DFT results

We ran derived from HSE06, and from the study of doping limits (r²SCAN, against HSE06's band edges) on SrSnTeO<sub>6</sub> (space group P312, trigonal) and found that its Fermi energy range ΔE<sub>F</sub> between the two doping limits is 2.60 eV.